Computed values

Q: What does r2SCAN+rVV10 give for As2 K5 Pd2 [Cmcm]?
A: The volume of the conventional unit cell (36 atoms) is 1043 Å³.

Task: estimate the DFT-r2SCAN result for Ga1 Tb1 [Cmcm].
Answer: unit-cell volume (Z = 4) 192.2 Å³

Task: estimate the r2SCAN+rVV10 result for Ba6 Cl3 P1 Sb2 [C2/m].
Answer: conventional cell volume 906.7 Å³ and number of atoms in the cell 24

Task: estimate the r2SCAN+rVV10 result for Mo1 Se4 W1 [P-6m2].
Answer: unit cell volume (6 atoms) 124.5 Å³

Q: What does DFT-PBEsol give for Pd6 Sb1 Y1 [P4/mmm]?
A: The conventional cell volume (8 atoms) is 129.8 Å³.

Task: estimate the DFT-PBEsol result for magnesium bromide (MgBr2) [P6_3/mmc].
Answer: unit cell volume 186.3 Å³, number of atoms in the cell 6 and volume per atom 31.04 Å³

Q: What does DFT-r2SCAN give for Ge1 Mo1 Si1 [P4/nmm]?
A: The unit-cell volume is 85.26 Å³ and the number of formula units Z is 2.

Task: estimate the BLYP+D3(BJ) result for KNaLiLaI6 [R3].
Answer: volume of the unit cell (hexagonal axes) 1140 Å³ and number of formula units Z 3